DFT results

Q: What does G₀W₀@r2SCAN give for ZrGe2O6 (P-31m)?
A: The calculated minimum direct G0W0 band gap without excitonic effects is 6.14 eV.

Q: What does r2SCAN+rVV10 give for hexagonal AlCs6S4 (P63mc)?
A: The average Bader volume per Cs atom is 40.0 Å3, the average Bader volume per Al atom is 5.4 Å3 and the average Bader volume per S atom is 37.2 Å3.

Task: estimate the r2SCAN result for tetragonal CuWTi (P4/nmm).
Answer: Fermi-level DOS including spin-orbit effects 0.52 per eV per atom and cohesive energy E_c including the spin-orbit interaction 5.50 eV atom⁻¹

Q: What does HSE06 give for the monoclinic SrP3 (20-1) surface (C2/m) (Sr termination above Sr and 6 P, from the bulk band edges)?
A: The surface ionization potential (IP) is 3.1 eV.